Calculated properties

r2SCAN predicts that rhombohedral B1 Pt9 (R3m) has a cell volume (hexagonal axes) of 435.3 Å³ and a number of atoms in the cell of 30.
r2SCAN predicts that MnP-type FeS has a cell volume of 117.6 Å³ and a number of formula units Z of 4.
r2SCAN gives Sr2FeCuAs2F2 (Pccm) a cell volume (16 atoms) of 292.5 Å³.
optB86b-vdW gives tetragonal Ge1 Zr2 (I4/mcm) a cell volume (Z = 4) of 238.8 Å³.
PET-OMat-S (machine-learned potential) gives cubic Au1 N1 Sc3 (Pm-3m) a cell volume (5 atoms) of 85.59 Å³.
r2SCAN+D3(BJ) predicts that 1T-TaTe2 (P-3m1) has a cell volume (3 atoms) of 81.57 Å³.
r2SCAN gives cubic Ni3 O9 Pb2 (I23) a cell volume (Z = 4) of 649.6 Å³.
PBEsol gives rhombohedral Al1 As1 Bi4 In4 (R3m) a cell volume (hexagonal axes, 30 atoms) of 1041 Å³.